Computed values

Crystal; Space group; Method; Result
Br4GePb; C2/m, no. 12; r²SCAN+rVV10; volume of the conventional unit cell (Z = 2) 385.9 Å³
MgPb3S3Se; R3m, no. 160; BLYP; "unit-cell volume (hexagonal axes) 658.6 Å³; number of formula units Z 3"
Bi2Ge2STe4; Cm, no. 8; DFT (LDA); "volume of the unit cell (18 atoms) 540.7 Å³; volume per atom 30.04 Å³"
AsBaIPb; Pmm2, no. 25; DFT-PBE; unit cell volume (4 atoms) 205.9 Å³